DFT results

At the r2SCAN+rVV10 level, a neutral Se vacancy (V_Se) (next to 2 Ti and 1 W) in Mo1 Se8 Ti1 W2 in Pmm2, no. 25 (24-atom simulation cell) (remark: doubtful: the average over energy may be far from the value at the Fermi level itself, and can even change the other way) shows a DOS near E$_{F}$ (about ±0.4 eV) of 0.156 states/eV per atom.
At the r2SCAN meta-GGA level, TaIrO$_{4}$ in I4$_{1}$md (remark: without LO-TO splitting) shows a highest-frequency Γ mode without LO–TO splitting of 842 cm-1.